At the DFT (r2SCAN) level, CaZrSi (P4/nmm) (remark: the magnetic order is undecided) shows a net moment per formula unit of 0.25 μB.

At the DFT (r2SCAN) level, Li2ZrS3 (P-1) shows a magnetic moment of 0.00 μB/formula unit.

According to DFT-PBE, LiMg2In (I4/mmm) has a net moment per formula unit of 0.00 μB.

At the DFT-PBEsol level, tetragonal LiBO2 shows a net moment of 0.00 μB per formula unit.

According to r2SCAN+rVV10, Bi5Te4Se2Cl2 (R-3m) has a total magnetic moment per formula unit of 0.00 μB.

According to DFT (r2SCAN), Ir2Cu5Al8 (P4/mmm) has a total magnetic moment of 0.00 μB per formula unit.

At the DFT (r2SCAN) level, Cr4Al (I4/m) shows a net magnetic moment of 0.00 μB per formula unit.

According to DFT (r2SCAN), Na5TcO4F2 (Amm2) has a magnetic moment per formula unit of 0.00 μB.

According to DFT (r2SCAN), Rb6V11O28 (P1) (remark: the magnetic order is undecided) has a magnetic moment per formula unit of 5.00 μB.

According to r2SCAN+D4, Cu4SBr2 (P21) has a magnetic moment per formula unit of 0.00 μB.

According to DFT (r2SCAN), BaAg3P (Cmcm) has a net magnetic moment of 0.00 μB/formula unit.

According to r2SCAN+rVV10, CuBS2 (I-42d) has a magnetic moment of 0.00 μB per formula unit.

According to DFT-PBEsol, ZrSCl (Pmmn) has a magnetic moment per formula unit of 0.00 μB.

At the PBEsol+SOC level, MnPtS4 (C2/m) (remark: other calculations of this phase find no net moment) shows a total spin moment of 2.99 μB per formula unit.

At the r2SCAN+U level, BaNi(CO3)2 (R-3m) shows a net moment per formula unit of 0.00 μB.

At the hybrid DFT (HSE06) level, Fe3Ag3O4 (R-3m) (remark: not the ground state) shows a magnetic moment of 11.0 μB per formula unit.